CdTcO4 (cadmium technetium oxide) [C2/c, no. 15]; DFT (r2SCAN); unit-cell volume (Z = 4): 294.0 Å³